Formula, Space group, Functional, Result, observed
LuRhIn, "Pnma, orthorhombic", r²SCAN, crystal density 10.73 g/cm3; E_coh per atom 4.87 eV per atom; electronic DOS g(E_F) 0.43 per eV per atom, -
dicalcium magnesium disilicate, "P21/c, monoclinic", r²SCAN, crystal density 3.07 g/cm3; decomposition energy (negative if stable) 20 meV per atom; E_coh per atom 6.15 eV per atom, "Ca2MgSi2O7 (akermanite, P-421m): density = 2.95 g/cm³ (given as relative density)"
V2OCl2, "P-3m1, trigonal", r2SCAN+rVV10, crystal density 3.98 g/cm3; E_coh per atom 4.95 eV per atom, -
monoclinic copper(II) fluoride, "P21/c, monoclinic", r²SCAN, crystal density 4.90 g/cm3; decomposition energy (negative if stable) -210 meV per atom; E_coh per atom 3.72 eV per atom, "density = 4.85 g/cm³, cohesive energy = 3.55 eV per atom (heats of formation)"
Li2VO(PO4), "C2/c, monoclinic", r2SCAN+U, crystal density 3.19 g/cm3; decomposition energy (negative if stable) 81 meV per atom, -
Ba3SiO, Pnma, r²SCAN, crystal density 4.90 g/cm3; decomposition energy (negative if stable) -28 meV per atom; E_coh per atom 4.13 eV per atom, -
MnCu2Be, "P4/mmm, tetragonal", r²SCAN, crystal density 7.03 g/cm3; E_coh per atom 3.78 eV per atom; electronic DOS g(E_F) 0.292 per eV per atom, -
NaGaGeSe4, I-4, r2SCAN+rVV10, crystal density 4.21 g/cm3; decomposition energy (negative if stable) 24 meV per atom; E_coh per atom 3.42 eV per atom, -